Calculated properties

At the r²SCAN level, Hf6Pt7Al16 (Fm-3m) shows a net magnetization of 0.00 μ_B/atom.
At the r²SCAN level, LaAg6In6 (P4/nbm) shows a net magnetization of 0.00 μ_B/atom.
According to r2SCAN+U, elpasolite Rb2NaCrF6 has a net magnetization of 0.30 μ_B/atom.
At the r2SCAN+rVV10 level, Be4P2S (I-4m2) shows a net magnetization of 0.00 μ_B/atom.
According to r2SCAN+rVV10, Co3PtN (Pm-3m) (+2% biaxial strain in the (001) plane, other dimensions held) has a net magnetization of 1.13 μ_B/atom.
At the mBEEF level, Ti2TaAlIr4Co8 (Fmm2) shows a net magnetization of 0.68 μ_B/atom.
At the r²SCAN level, NdCuIn (P-62m) (remark: 4f moments left out) shows a net magnetization of 0.00 μ_B/atom.
At the r2SCAN+U level, K2NpHfO6 (Fm-3m) shows a net magnetization of 0.00 μ_B/atom.
According to r2SCAN+rVV10, CuMgGaTe3 (C222_1) has a net magnetization of 0.00 μ_B/atom.
At the r²SCAN level, ordered K0.5Li0.5Si2N3 (Cm) shows a net magnetization of 0.00 μ_B/atom.
According to r²SCAN, Ta2FePt (P4/mmm) has a net magnetization of 0.00 μ_B/atom.
At the r²SCAN level, Y2ZrGaN (P4/mmm) shows a net magnetization of 0.00 μ_B/atom.
At the r²SCAN level, MgCo2P2 (I4/mmm) shows a net magnetization of 0.00 μ_B/atom.
According to r²SCAN, NiTi4S8 (C2/m) has a net magnetization of 0.00 μ_B/atom.
According to r2SCAN+rVV10, Cu3AsTe4 (I-42m) has a net magnetization of 0.00 μ_B/atom.
At the PBEsol level, Fe6Ge2P (P-62m) shows a net magnetization of 1.27 μ_B/atom.